First-principles data

With r2SCAN, we obtain for Ga3Pt12Co in P4/mmm a plasma frequency of 4.26 eV, a Fermi velocity vF (rms) of 3.79 ×10⁵ m/s, a ρ0 × λ of 11.0 ×10⁻¹⁶ Ω m², a lowest Drude plasma frequency of 3.57 eV, a largest principal plasma frequency of 4.56 eV and a product of resistivity and electron mean free path along the most favourable axis of 9.65 ×10⁻¹⁶ Ω m².

Calculations on amorphous Hf0.66Zr0.34O0.819N0.787 with r2SCAN+rVV10 (remark: a learned potential made the glass) yield a mass per unit volume of 8.535 g/cc, an elastic modulus (E) of 162.363 GPa, a ⟨CN_cation⟩ of 5.895, an average bond length of 2.144 Å and an energy of formation from the elements of -2.694 eV atom⁻¹.

With r2SCAN, we obtain for MgInCr4Se8 in F-43m a bulk modulus B of 66 GPa.

Calculations on osmium diantimonide in Pnnm with r2SCAN (remark: without LO-TO splitting) yield a maximum zone-center phonon frequency (no LO-TO splitting) of 232 cm⁻¹.

With WC, we obtain for PdRh2Zr in P4/mmm an average volume per atom of 15.3 Å^3/atom.

Calculations on K3Y(BO3)2 in P-3m1 with r2SCAN yield a ⟨V_Bader⟩(K) of 19.8 Å3, a ⟨V_Bader⟩(Y) of 12.4 Å3, a ⟨V_Bader⟩(B) of 1.7 Å3 and a ⟨V_Bader⟩(O) of 17.3 Å3.

With HSE06, we obtain for a sulfur divacancy in cubic zinc sulphide a metastable (+3/+4) CTL above the VBM of 0.84 eV, a metastable (+3/+4) CTL below the CBM of 2.54 eV, a metastable (+2/+3) CTL above the VBM of 0.32 eV, a metastable (+2/+3) CTL below the CBM of 3.05 eV, a metastable (+1/+2) CTL above the VBM of 2.10 eV and a metastable (+1/+2) CTL below the CBM of 1.27 eV.

With r2SCAN, we obtain for Zn6CuLi in Pmm2 a volume-normalized absorption cross section of a small nanosphere in water (400–700 nm) of 9.6 μm²/μm³ and a volume-normalized absorption cross section of a small nanosphere in water (700–1350 nm) of 4.5 μm²/μm³.

With r2SCAN, we obtain for Ag2Zn7 in Cmcm a ΔHf of -0.04 eV atom⁻¹.

Calculations on In4S3 in Pnnm with r2SCAN+rVV10 yield an average frequency weighted by the In partial VDOS of 98 cm⁻¹ and an average frequency weighted by the S partial VDOS of 214 cm⁻¹.

Calculations on Al3NPAs in P3m1 with MACE-MPA-0 (machine-learned potential) yield a Hill shear modulus of 33.65 GPa, an aggregate Young's modulus Y (VRH) of 90.40 GPa, an elastic tensor component C11 of 127.5 GPa, an elastic tensor component C12 of 68.97 GPa, an elastic tensor component C13 of 69.19 GPa and an elastic tensor component C33 of 219.8 GPa.

With r2SCAN, we obtain for SnRh8Sb2 in Immm a volume-normalized absorption cross section of a small nanosphere in water (400–700 nm) of 13 μm²/μm³ and a volume-normalized absorption cross section of a small nanosphere in water (700–1350 nm) of 2.8 μm²/μm³.

With r2SCAN, we obtain for TiSbPoO6 in P312 a calculated Eg of 0.00 eV.

With r2SCAN, we obtain for NbNa5O5 in C2/c an E_hull of 0.0 meV per atom, a cohesive energy of 4.51 eV atom⁻¹ and a crystal density of 3.13 g/cc.

With r2SCAN+rVV10, we obtain for Pnma MoO3(100) on P4/nmm WO3(001) a work of separation per unit area of 0.320 J m-2, a shortest nearest-neighbour distance across the interface of 2.71 Å and an interface dipole Δ of 0.123 eV.

With r2SCAN, we obtain for ScY2LaSe4 in P2/m a worst-axis ρ0λ of 13.1 ×10⁻¹⁶ Ω m².

With r2SCAN+rVV10, we obtain for LiSrSeCl in R-3m a magnitude of CQ(Cl) of 1.58 MHz and a highest-frequency Cl NQR line of 0.790 MHz.

Calculations on C6H16ClN in P31c with HSE06+D3(BJ) yield a calculated minimum direct energy gap of 7.382 eV.

With r2SCAN, we obtain for Bi2SnZn in I-42d (+0.75% uniaxial strain along [001]) a N(E) within ~0.2 eV of EF of 0.057 states/eV per atom, an E(ε) − E(0) of 0.219 meV per atom and a uniaxial normal stress (compression negative) of 0.275 GPa.

With r2SCAN+rVV10, we obtain for Zn4SrTe5 in P213 a crystal density of 5.61 g/cc, an energy above the lowest-energy combination of other phases of 72 meV per atom and a cohesive energy of 2.88 eV atom⁻¹.

Calculations on RuCr3N in Pm-3m with r2SCAN yield a magnetic moment of 0.00 μB/atom.

Calculations on CuIr3Sr2Ge4 in P-4m2 with r2SCAN yield an unscreened free-carrier plasma energy ħω_p of 3.96 eV, a minimum unscreened plasma energy over polarizations of 2.32 eV, an energy of the lowest plasmon mode of 15.30 eV, a plasmonic FOM (−Re ε/Im ε) at 633 nm of 0.78, a solar absorptance of an opaque sample of 36 % and a T_lum (film thickness 10 nm) of 38 %.

With r2SCAN+rVV10, we obtain for BaPtBiAs in Cmcm a mean Bader effective charge QB of Ba of 1.31 e, a mean Bader effective charge QB of Pt of -0.98 e, a mean Bader effective charge QB of Bi of 0.27 e and a mean Bader effective charge QB of As of -0.60 e.

Calculations on Cl replacing O in amorphous La18.18Hf18.18O63.64 (mean over sites) with HSE06 (remark: this method failed its lab check; a learned potential made the glass; the carrier often lies away from the defect) yield a (0/+1) CTL above the VBM of 4.61 eV, a (0/+1) CTL below the CBM of 0.72 eV, a (-1/0) CTL above the VBM of 4.60 eV, a (-1/0) CTL below the CBM of 0.73 eV, a (-1/+1) CTL above the VBM of 4.61 eV and a (-1/+1) CTL below the CBM of 0.73 eV.

With rVV10, we obtain for Hf4Se7Te in P3m1 (-4.5% biaxial strain in the (0001) plane, other dimensions held) a N(E) within ~0.4 eV of EF of 0.204 states/eV per atom, an E(ε) − E(0) of 44.32 meV per atom and a ⟨σ∥⟩ (tension positive) of -6.549 GPa.

With r2SCAN+rVV10, we obtain for PuHCl6 in C2/c a modulus of the Pu atomic spin moment with SO coupling of 2.96 μ_B and a total spin magnetic moment with spin-orbit coupling of 2.85 μB per formula unit.

Calculations on Cu6Au3Ga in P21/m with r2SCAN yield an electronic density of states at the Fermi level N(EF) of 0.28 per eV per atom.

With r2SCAN, we obtain for La2C2S in C2/c a reflectance dip wavelength of 450 nm and a reflectance R(λ_dip) of 10 %.

Calculations on FePt(100)/Bi2O2Se(101) with r2SCAN+rVV10 yield a shortest nearest-neighbour distance across the interface of 1.94 Å.

With r2SCAN with HSE06 band edges, we obtain for F on O's site in Na3SbO3 in I-43m (in the growth that favours it most) a formation energy at the VBM for charge state 0 of 1.25 eV and a formation energy at the VBM for charge state -1 of 4.08 eV.

Calculations on C13H9F2NO in P-1 with r2SCAN+rVV10 yield a N 2p orbital occupancy per atom of 3.8, a VBM-referenced center of mass of the occupied N 2p partial DOS of -6.08 eV, a F 2p orbital occupancy per atom of 5.3 and a VBM-referenced center of mass of the occupied F 2p partial DOS of -5.99 eV.

Calculations on AlInSc2N4 in R3m with r2SCAN+rVV10 yield an average electron effective mass of 0.48 m₀.